| crystal | space group | system | functional | mean atomic volume [Å3/atom] |
|---|---|---|---|---|
| YZn3Ga2 | Immm | - | DFT (r2SCAN) | 17.8 |
| monoclinic C<sub>14</sub>H<sub>8</sub>Cl<sub>2</sub>N<sub>4</sub>O<sub>2</sub> | C2/m, #12 | - | r2SCAN+rVV10 | 11.3 |
| trigonal HfAlCN | P3m1, #156 | - | DFT (r2SCAN) | 12.0 |
| hexagonal MgCdCu<sub>3</sub>Sn | P6<sub>3</sub>mc, #186 | - | DFT-PBEsol | 15.9 |
| tetragonal Cs<sub>2</sub>KGa<sub>9</sub> | I-4m2, #119 | - | DFT (r2SCAN) | 25.2 |
| tetragonal Sr<sub>4</sub>Cu<sub>2</sub>WMoO<sub>12</sub> | P4/m, #83 | - | r2SCAN+U | 12.4 |
| tetragonal ZrCoRuSi<sub>2</sub> | I-4m2, #119 | - | DFT (r2SCAN) | 14.4 |
| cubic MoCu<sub>12</sub> | Im-3, #204 | - | DFT (r2SCAN) | 12.5 |
| rhombohedral Hg<sub>7</sub>Se<sub>6</sub>Te | R3m, #160 | external pressure of 2 GPa | DFT-PBEsol | 28.6 |
| orthorhombic Y<sub>2</sub>Pd | Pnma, #62 | - | DFT (r2SCAN) | 25.5 |
| rhombohedral Sn<sub>2</sub>Ge<sub>2</sub>SSe<sub>3</sub> | R3m, #160 | - | MACE-MPA-0 (machine-learned potential) | 25.1 |
| tetragonal Pd<sub>5</sub>Cu<sub>2</sub>In<sub>2</sub> | P4<sub>2</sub>/mnm, #136 | - | DFT (r2SCAN) | 15.2 |